Simulation summary

1. HfPdIn in P63/mmc: r²SCAN conventional cell volume 112.5 Å³, number of atoms in the cell 6, volume per atom 18.75 Å³
2. Pt<sub>2</sub>PdTiSi<sub>3</sub>Ge in Pm: PET-OMat-S (machine-learned potential) conventional cell volume (8 atoms) 126.4 Å³, volume per atom 15.81 Å³
3. ZnHg3SeSTe2 in Amm2: r2SCAN+D3(BJ)-ATM conventional cell volume 469.2 Å³, number of atoms in the cell 16, volume per atom 29.33 Å³
4. Pa2O4S in Cmmm: r²SCAN conventional cell volume (Z = 2) 250.5 Å³
5. HgGa4Sb4Te in R3m: PET-OMat-S (machine-learned potential) conventional cell volume (hexagonal axes, Z = 3) 938.3 Å³
6. bcc gold: r²SCAN conventional cell volume (2 atoms) 35.20 Å³
7. CdAuAg<sub>3</sub> in Cm: r²SCAN conventional cell volume 178.1 Å³, number of formula units Z 2
8. YbRbSe<sub>2</sub> in R-3m: r²SCAN conventional cell volume (hexagonal axes, Z = 3) 354.9 Å³
9. CuCsAs in C2/m: PET-OMAD-S (machine-learned potential) conventional cell volume 357.4 Å³, number of formula units Z 4
10. La2CoC in Pmmn: r²SCAN conventional cell volume (8 atoms) 184.8 Å³
11. BaLaAg2 in P21/m: r²SCAN conventional cell volume (8 atoms) 253.6 Å³
12. Pa<sub>2</sub>GaMnO<sub>8</sub> in C2/m: r²SCAN conventional cell volume 310.1 Å³, number of atoms in the cell 24, volume per atom 12.92 Å³